Calculated properties

## LaAl in Pm-3m
a learned potential, harmonic, at constant volume, on a structure that the potential relaxed and DFT didn't results
lattice specific heat C$_v$ at 298 K (harmonic phonons, ML potential): 47.4 J/(mol K)

## Cs6Te2BrCl in P4mm
a learned potential, harmonic, at constant volume, on a structure that the potential relaxed and DFT didn't results
lattice specific heat C$_v$ at 298 K (harmonic phonons, ML potential): 247 J/(mol K)

## Cs2AgGaF6 in C2/m
a learned potential, harmonic, at constant volume, on a structure that the potential relaxed and DFT didn't results
lattice specific heat C$_v$ at 298 K (harmonic phonons, ML potential): 222 J/(mol K)

## NaMg$_2$In in Fm$\bar{3}$m
a learned potential, harmonic, at constant volume, on a structure that the potential relaxed and DFT didn't results
lattice specific heat C$_v$ at 298 K (harmonic phonons, ML potential): 95.2 J/(mol K)

## Ca$_3$Cu$_2$N$_3$ in I4/mmm
PET-OMAD, harmonic, at constant volume, on a structure that the potential relaxed and DFT didn't results
lattice specific heat C$_v$ at 298 K (harmonic phonons, ML potential): 168.0 J/(mol K)

## actinium oxyiodide (AcOI) in P4/nmm
PET-MAD, harmonic, at constant volume, on a structure that the potential relaxed and DFT didn't results
lattice specific heat C$_v$ at 298 K (harmonic phonons, ML potential): 69.0 J/(mol K)

## Rb$_2$GeBr$_6$ in Fm$\bar{3}$m
a learned potential, harmonic, at constant volume, on a structure that the potential relaxed and DFT didn't results
lattice specific heat C$_v$ at 298 K (harmonic phonons, ML potential): 217.8 J/(mol K)

## Cs$_3$RbCu$_3$Cd$_5$Sb$_{15}$ in R3, element: Cs
a learned potential, harmonic, at constant volume, on a structure that the potential relaxed and DFT didn't results
lattice specific heat C$_v$ at 298 K (harmonic phonons, ML potential): 656 J/(mol K)

## BaPtGe$_2$ in Cmcm
a learned potential, harmonic, at constant volume, on a structure that the potential relaxed and DFT didn't results
lattice specific heat C$_v$ at 298 K (harmonic phonons, ML potential): 96.4 J/(mol K)

## Bi$_2$Sn$_3$Se$_6$ in C2/m
a learned potential, harmonic, at constant volume, on a structure that the potential relaxed and DFT didn't results
lattice specific heat C$_v$ at 298 K (harmonic phonons, ML potential): 270 J/(mol K)

## NaAgGa2Se4 in I-4, element: Ag
a learned potential, harmonic, at constant volume, on a structure that the potential relaxed and DFT didn't results
lattice specific heat C$_v$ at 298 K (harmonic phonons, ML potential): 188.8 J/(mol K)

## AlSnTaO$_6$ in P4$_2$nm
a learned potential, harmonic, at constant volume, on a structure that the potential relaxed and DFT didn't results
lattice specific heat C$_v$ at 298 K (harmonic phonons, ML potential): 159.3 J/(mol K)

## Li$_8$Sb$_3$ in Immm
a learned potential, harmonic, at constant volume, on a structure that the potential relaxed and DFT didn't results
lattice specific heat C$_v$ at 298 K (harmonic phonons, ML potential): 243 J/(mol K)

## TaNiH$_3$ in Cmcm, element: H
a learned potential, harmonic, at constant volume, on a structure that the potential relaxed and DFT didn't results
lattice specific heat C$_v$ at 298 K (harmonic phonons, ML potential): 60.0 J/(mol K)

## Na$_2$Sn$_2$O$_3$ in P1, element: Na
a learned potential, harmonic, at constant volume, on a structure that the potential relaxed and DFT didn't results
lattice specific heat C$_v$ at 298 K (harmonic phonons, ML potential): 149.8 J/(mol K)

## Cs$_2$B$_4$O$_7$ in Fdd2
a learned potential, harmonic, at constant volume, on a structure that the potential relaxed and DFT didn't results
lattice specific heat C$_v$ at 298 K (harmonic phonons, ML potential): 182 J/(mol K)

## MoO3 in P21/m
a learned potential, harmonic, at constant volume, on a structure that the potential relaxed and DFT didn't results
lattice specific heat C$_v$ at 298 K (harmonic phonons, ML potential): 72.0 J/(mol K)
lab value: MoO3 (Pnma): heat capacity 74.98 J/(mol K) (298 K)

## GeIr2Se3 in P21, element: Ge
a learned potential, harmonic, at constant volume, on a structure that the potential relaxed and DFT didn't results
lattice specific heat C$_v$ at 298 K (harmonic phonons, ML potential): 138.0 J/(mol K)

## sodium nickel fluoride (NaNiF3) in R3
a learned potential, harmonic, at constant volume, on a structure that the potential relaxed and DFT didn't results
lattice specific heat C$_v$ at 298 K (harmonic phonons, ML potential): 107.5 J/(mol K)

## caesium cadmium bromide (CsCdBr3) in Pnma
a learned potential, harmonic, at constant volume, on a structure that the potential relaxed and DFT didn't results
lattice specific heat C$_v$ at 298 K (harmonic phonons, ML potential): 122.5 J/(mol K)

## BaTlPbH in P3m1, element: Ba
a learned potential, harmonic, at constant volume, on a structure that the potential relaxed and DFT didn't results
lattice specific heat C$_v$ at 298 K (harmonic phonons, ML potential): 84.4 J/(mol K)

## NaPtP in P2$_1$3, element: P
a learned potential, harmonic, at constant volume, on a structure that the potential relaxed and DFT didn't results
lattice specific heat C$_v$ at 298 K (harmonic phonons, ML potential): 68.4 J/(mol K)

## GaMoO$_4$ in C2/m
a learned potential, harmonic, at constant volume, on a structure that the potential relaxed and DFT didn't results
lattice specific heat C$_v$ at 298 K (harmonic phonons, ML potential): 108.0 J/(mol K)

## BaSnSbH in R3m, element: Ba
a learned potential, harmonic, at constant volume, on a structure that the potential relaxed and DFT didn't results
lattice specific heat C$_v$ at 298 K (harmonic phonons, ML potential): 84.0 J/(mol K)

## GaAl$_2$ in R$\bar{3}$m
a learned potential, harmonic, at constant volume, on a structure that the potential relaxed and DFT didn't results
lattice specific heat C$_v$ at 298 K (harmonic phonons, ML potential): 70.2 J/(mol K)

## CdCoTc2O6 in R3
a learned potential, harmonic, at constant volume, on a structure that the potential relaxed and DFT didn't results
lattice specific heat C$_v$ at 298 K (harmonic phonons, ML potential): 193 J/(mol K)

## NaAu$_4$Al$_4$ in I422, element: Na
a learned potential, harmonic, at constant volume, on a structure that the potential relaxed and DFT didn't results
lattice specific heat C$_v$ at 298 K (harmonic phonons, ML potential): 207.9 J/(mol K)

## Pt$_2$BiSb in P$\bar{6}$m2
a learned potential, harmonic, at constant volume, on a structure that the potential relaxed and DFT didn't results
lattice specific heat C$_v$ at 298 K (harmonic phonons, ML potential): 97.6 J/(mol K)

## In$_3$Bi$_2$ in P$\bar{3}$m1
a learned potential, harmonic, at constant volume, on a structure that the potential relaxed and DFT didn't results
lattice specific heat C$_v$ at 298 K (harmonic phonons, ML potential): 123.5 J/(mol K)

## Ta$_2$FeNiH$_6$ in Amm2, element: H
a learned potential, harmonic, at constant volume, on a structure that the potential relaxed and DFT didn't results
lattice specific heat C$_v$ at 298 K (harmonic phonons, ML potential): 122 J/(mol K)

## Sc$_3$RuRh$_2$Sn$_3$ in P$\bar{6}$2m, element: Sn
a learned potential, harmonic, at constant volume, on a structure that the potential relaxed and DFT didn't results
lattice specific heat C$_v$ at 298 K (harmonic phonons, ML potential): 212.4 J/(mol K)

## CsSbS2 in C2/c
a learned potential, harmonic, at constant volume, on a structure that the potential relaxed and DFT didn't results
lattice specific heat C$_v$ at 298 K (harmonic phonons, ML potential): 94.0 J/(mol K)